Computed values

Q: What does DFT-r2SCAN give for Ba5Sr2Ca2 (P-3m1, #164)?
A: The cohesion energy is 1.99 eV atom⁻¹ and the mass per unit volume is 3.05 g/cc.